Calculated properties

Task: estimate the HSE06 + SOC result for n-type conduction in scheelite zirconium orthogermanate.
Answer: S (900 K, doping 1e+18 cm⁻³) -770 μV/K, S (900 K, doping 1e+19 cm⁻³) -572 μV/K, S (900 K, doping 1e+20 cm⁻³) -373 μV/K and S (900 K, doping 1e+21 cm⁻³) -178 μV/K

Task: estimate the r2SCAN + SOC result for holes in SmAsO4 in I41/amd.
Answer: S (900 K, doping 1e+18 cm⁻³) 877 μV/K, S (900 K, doping 1e+19 cm⁻³) 678 μV/K, S (900 K, doping 1e+20 cm⁻³) 480 μV/K and S (900 K, doping 1e+21 cm⁻³) 282 μV/K